First-principles data

1. CoCaPN (P4/nmm): DFT (r2SCAN) heat of formation -1.1 eV atom⁻¹
2. Ge2WSe7 (P2): DFT (r2SCAN) density 5.22 g/cc, energy above the lowest-energy combination of other phases 29 meV per atom, cohesion energy 3.69 eV atom⁻¹
3. Al2SbAs (I-42d), O on Sb's site, in the growth that favours it most: r2SCAN+rVV10 with HSE06 band edges (remark: further charges may be stable) formation energy (charge +1, Fermi level at VBM) 2.52 eV, formation energy (charge 0, Fermi level at VBM) 3.46 eV, formation energy (charge -1, Fermi level at VBM) 4.36 eV, formation energy (charge -2, Fermi level at VBM) 6.39 eV, formation energy (charge -3, Fermi level at VBM) 8.41 eV
4. ordered HfTe0.5Se1.5 (P-3m1): r2SCAN+rVV10 Hf–Se nearest-neighbor distance 2.67 angstrom, Hf–Te nearest-neighbor distance 2.87 angstrom
5. Pt3Sc5 (P63/mcm): DFT (r2SCAN) width of the photon-energy range with hyperbolic dispersion 0.00 eV, mean imaginary part of the interband dielectric function from 800 to 2500 nm 44
6. LiAuCa (Imm2), under an applied pressure of 3 GPa: r2SCAN+SOC density of electronic states g(E) within roughly 0.2 eV on either side of the Fermi level 0.439 states/eV per atom
7. CdZn5STe4Se (Cm): PET-OMAD-S (machine-learned potential) heat of formation -0.5 eV atom⁻¹
8. ordered Mg0.75Zn0.25O (P4/mmm): r2SCAN with HSE06 band edges p-type Fermi-level pinning energy relative to the valence band maximum 0.21 eV, n-type doping limit below the CBM 1.05 eV